According to r2SCAN, YbIrSb [Pnma] has a volume of the unit cell of 252.5 Å³ and a number of atoms in the cell of 12. According to PET-OMAD-S (machine-learned potential), MgO3Zn2 [P3m1] has a volume of the unit cell of 142.2 Å³ and a number of formula units Z of 2.